First-principles data

At the DFT (PBEsol) level, Mg2ZrIn in P4/mmm shows a resistivity times mean free path, ρλ (mean over directions) of 17.69 10⁻¹⁶ Ω m², a resistivity times mean free path, ρλ (in the basal plane) of 17.97 10⁻¹⁶ Ω m², a resistivity times mean free path, ρλ (along c) of 17.17 10⁻¹⁶ Ω m², a Poisson's ratio (Hill average) of 0.227, a longitudinal speed of sound in a polycrystal of 5.160 km/s and a transverse speed of sound in a polycrystal of 3.066 km/s.